Computed values

- tetragonal Be<sub>2</sub>TeS (space group I-42d), holes in the valence band: HSE06 + spin-orbit coupling Seebeck coefficient at 300 K (doping 1e+18 per cm³) 455 μV/K, Seebeck coefficient at 300 K (doping 1e+19 per cm³) 266 μV/K, Seebeck coefficient at 300 K (doping 1e+20 per cm³) 128 μV/K, Seebeck coefficient at 300 K (doping 1e+21 per cm³) 59 μV/K
- rhombohedral Cu<sub>5</sub>Ga (space group R32): r²SCAN permittivity at 633 nm (ε1) -19, permittivity at 633 nm (ε2) 9.2
- orthorhombic Cs<sub>4</sub>U<sub>2</sub>V<sub>2</sub>O<sub>13</sub> (space group Pmmn): r²SCAN calculated least direct gap 2.42 eV, calculated band gap with spin-orbit coupling 1.89 eV
- monoclinic MgIn<sub>4</sub>Ga (space group C2/m): r²SCAN elastic constant (C46) -3.6 GPa
- MgGaAlSe4 (space group I-4): r2SCAN+rVV10 rms displacement at 298 K (Mg, c) 0.130 Å, rms displacement at 298 K (Mg, perpendicular to c) 0.113 Å, rms displacement at 298 K (Ga, c) 0.104 Å, rms displacement at 298 K (Ga, perpendicular to c) 0.102 Å, rms displacement at 298 K (Al, c) 0.098 Å, rms displacement at 298 K (Al, perpendicular to c) 0.109 Å
- CaZn1.2Ni3.8 (space group P6/mmm), random alloy: r²SCAN mean nearest neighbour distances (Zn–Zn) 2.55 Å, mean nearest neighbour distances (Zn–Ni) 2.46 Å, mean nearest neighbour distances (Ni–Ni) 2.44 Å
- tetragonal Pd<sub>2</sub>Si (space group P4/nmm): BEEF-vdW calculated band gap 0.00 eV [observed: Pd2Si (P-62m): band gap 0 eV (a metal, no gap)]
- orthorhombic YTi<sub>2</sub>Si<sub>4</sub> (space group Immm): r²SCAN volume 16.5 Å³ per atom